Calculated properties

| crystal | symmetry | theory | result |
|---|---|---|---|
| YTaO4 | P-4m2 | PBEsol | unit cell volume 67.46 Å³; number of atoms in the cell 6 |
| Ta3Si2 | P4/mbm | r2SCAN+D3(BJ) | unit cell volume (Z = 2) 154.1 Å³ |
| SrCu2O2 | I41/amd | PBEsol | unit cell volume (Z = 4) 287.2 Å³; volume per atom 14.36 Å³ |
| NbSCl2 | No. 5 | rev-vdW-DF2 | unit cell volume 368.6 Å³; number of formula units Z 4; volume per atom 23.04 Å³ |